When tetragonal MoPt6In [P4/mmm] is calculated with DFT-r2SCAN, the plasma frequency is 3.02 eV, the rms Fermi velocity is 3.16 ×10⁵ m/s, the resistivity times mean free path is 19.6 ×10⁻¹⁶ Ω m², the lowest plasma frequency is 2.32 eV, the highest plasma frequency is 3.32 eV and the resistivity times mean free path along best axis is 17.0 ×10⁻¹⁶ Ω m².